DFT results

1. orthorhombic intermetallic CaIrGaAl in Cmc21: DFT-r2SCAN unscreened plasma energy of free electrons 4.72 eV, least unscreened plasma energy over polarisations 2.46 eV, lowest plasmon 14.39 eV, plasmonic quality −ε1/ε2 at 633 nm 0.83, sunlight absorbed by an opaque piece 41 %, daylight through a 10 nm film 43 %
2. L21 UNi2In: DFT-PBEsol density of states within about 0.2 eV of the Fermi level 1.501 states/eV per atom, mean Fermi velocity 1.888 10⁵ m/s
3. hexagonal molybdenum dinitride (MoN2) in P63/mmc, O_N center, μi fixed by the host's decomposition phases: r²SCAN with HSE06 band edges formation energy with Fermi level in mid gap 2.40 eV
4. tetragonal thorium thallium hydride (Th2TlH4) in I4/mcm: DFT-r2SCAN electrons per atom (filled shells, Th 6d) 2.5, band centre from the Fermi level (filled shells, Th 6d) -3.76 eV, electrons per atom (filled shells, Th 5f) 0.6, band centre from the Fermi level (filled shells, Th 5f) -2.24 eV, electrons per atom (filled shells, Tl 6s) 1.2, band centre from the Fermi level (filled shells, Tl 6s) -6.92 eV
5. Pd2B in C2/m: DFT (LDA) density of states within about 0.2 eV of the Fermi level 0.363 states/eV per atom
6. berndtite (tin disulfide) in P-3m1: DFT (LDA) (remark: the highest polar mode's) TO phonon at Γ 336 cm⁻¹
7. tetragonal intermetallic MgSc2Fe in P4/mmm, -2% equibiaxial strain in (001): DFT-r2SCAN lattice constant a 3.089 Å, lattice constant c 7.933 Å, density 3.730 g/cm³, mean distance to the nearest neighbour 2.757 Å, shortest distance from Sc to its first shell of neighbours 2.646 Å, longest distance from Sc to its first shell of neighbours 3.300 Å
8. cubic intermetallic Mg3Ta2Al18(110) surface in Fd-3m, terminated by 3 Al, with 2 Al beneath: DFT-r2SCAN work function 4.15 eV
9. trigonal BiB2O4F in P32, V_B center, 3a (0.02, 0.4, 0.45): r²SCAN with HSE06 band edges (remark: further charges may be stable) transition level above valence band (+3/+2) 0.03 eV, transition level below conduction band (+3/+2) 5.92 eV, transition level above valence band (+2/+1) 1.25 eV, transition level below conduction band (+2/+1) 4.71 eV, transition level above valence band (+1/-1) 1.96 eV, transition level below conduction band (+1/-1) 3.99 eV
10. monoclinic iron oxide (Fe5O8) in P21/c: r²SCAN+U formation energy -1.56 eV per atom
11. trigonal thallium manganese scandium fluoride (TlMnScF6) in P312: r²SCAN+U effective density of valence states at 300 K 3.1e+20 per cm³, distance to the next valence band of its spin 0.00 eV, distance to the valence top of the other spin 1.27 eV
12. orthorhombic bismuth indium sulfide (BiInS3) in Pnma: r²SCAN and r²SCAN+rVV10 static dielectric constant 28.2
13. cubic intermetallic TaCoIrAl in F-43m: DFT-r2SCAN bulk over shear modulus 2.32, longitudinal sound speed 5.28 km/s, transverse sound speed 2.76 km/s, mean sound speed 3.09 km/s, Debye temperature 379 K, minimum lattice thermal conductivity 1.0 W/(m K)
14. Mo3Cr in Cmmm: DFT-r2SCAN states at the Fermi level 0.33 per eV per atom
15. monoclinic barium phosphide (BaP3) in C2/m, Ge_P center, atomic position 4i: 0.41, 0, 0.02: r²SCAN+rVV10 with HSE06 band edges emission width at 300 K (electron capture at charge 0) 0.27 eV
16. tetragonal Ca2BrClF2 in P4mm: r²SCAN+rVV10 isochoric specific heat at 298 K 0.584 J/(g K)